Simulation summary

NaTl2VCl6 in C2/m | HSE | calculated least direct gap 3.00 eV | calculated band gap with spin-orbit coupling 2.86 eV
CoNi3Cu2Sn2 in Fmmm | GGA-PBEsol | density of states within about 0.4 eV of the Fermi level 0.531 states/eV per atom | shear modulus (Hill average) 75.82 GPa | Young's modulus (Hill average) 199.1 GPa | highest zone-centre vibration of the computed cell 270.0 cm⁻¹ | energy of mixing from Ni2CuSn and Co2CuSn in the P4/mmm structure -14.02 meV/atom | Poisson's ratio (Hill average) 0.313
Mg2HfZn3 in P4/mmm | r²SCAN (remark: metallic, and in good metals electrons carry most of the heat) | bulk over shear modulus 1.62 | longitudinal sound speed 4.46 km/s | transverse sound speed 2.60 km/s | mean sound speed 2.88 km/s | Debye temperature 332 K | minimum lattice thermal conductivity 0.80 W/(m K)
CdI2-type silicon disulfide | HSE06+BSE | binding energy of the lowest direct exciton 0.354 eV
MnV2B4 in Imm2 | r²SCAN | density of states within about 0.4 eV of the Fermi level 0.356 states/eV per atom | spin polarisation near the Fermi level 5.66 % | largest spin moment on one atom 2.488 μB | energy of mixing from Mn3B4 and V3B4 in the Immm structure -10.47 meV/atom
P5N5Br10 in P-1 | r²SCAN | r2SCAN gap without the coupling 3.73 eV
amorphous Si80Sr20 oxynitride with 17% N | HSE (remark: a learned potential made the glass) | calculated gap with tail states 4.425 eV
EuNiGeH2 in P6_3/mmc | r²SCAN | magnetic moment 0.0 μB/atom